Simulation summary

Task: estimate the rev-vdW-DF2 result for monoclinic Br6 Cl5 Ga6 Sb1 in C2, monoclinic.
Answer: unit-cell volume 1106 Å³ and number of atoms in the cell 36

Q: What does HSE06+D3 give for orthorhombic Ti$_8$OsCu$_2$Te (titanium osmium copper telluride) in Pmmm, orthorhombic?
A: The conventional cell volume (Z = 1) is 183.4 Å³.